crystal & space group & method & free-carrier plasma frequency [eV] & rms Fermi velocity ⟨v_F²⟩^(1/2) [×10⁵ m/s] & electrical resistivity times electron MFP [×10⁻¹⁶ Ω m²] & min. plasma freq. [eV] & largest principal plasma frequency [eV] & figure of merit ρλ along the optimal transport axis [×10⁻¹⁶ Ω m²] \\
\hline
AuGaSrZn2 & Imm2, no. 44 & DFT (r2SCAN) & 5.53 & 7.01 & 12.6 & 5.38 & 5.73 & 11.0 \\
BBa2Pd6Sb & R-3m, no. 166 & DFT (r2SCAN) & 2.48 & 3.40 & 29.7 & 2.41 & 2.62 & 26.9 \\
MgRh2Zn3 & P21/m & DFT (r2SCAN) & 4.20 & 4.98 & 15.0 & 3.25 & 5.28 & 10.7 \\
Ag4Au5Ga & P-1, no. 2 & DFT (r2SCAN) & 6.84 & 10.7 & 11.7 & 6.43 & 7.07 & 11.1 \\
Na5O44W14 & P-1, no. 2 & r2SCAN+U & 0.82 & 2.92 & 216 & 0.01 & 1.37 & 77.8 \\
AgAsPd5 & P4/mmm, no. 123 & DFT (r2SCAN) & 5.14 & 6.62 & 12.9 & 5.03 & 5.37 & 11.2 \\
Y4Ni3Ga & Pmm2 & DFT (r2SCAN) & 3.03 & 3.55 & 20.4 & 1.67 & 3.79 & 13.1 \\
Au3Ge5Sr2 & Ibam, no. 72 & DFT (r2SCAN) & 3.78 & 6.22 & 23.5 & 2.93 & 4.20 & 19.0 \\
SrZn2GaSi & I4mm & DFT (r2SCAN) & 4.88 & 8.64 & 19.0 & 3.60 & 5.41 & 16.0 \\
Mn8NbZr3 & Cm, no. 8 & DFT (r2SCAN) & 1.89 & 1.70 & 25.5 & 1.80 & 2.03 & 22.3 \\
Au2Ba6Rh & Pnnm, no. 58 & DFT (r2SCAN) & 1.78 & 3.19 & 54.1 & 1.71 & 1.88 & 47.9 \\
PPd5Ta & P4/mmm, no. 123 & DFT (r2SCAN) & 2.79 & 2.78 & 19.3 & 2.68 & 2.84 & 18.1 \\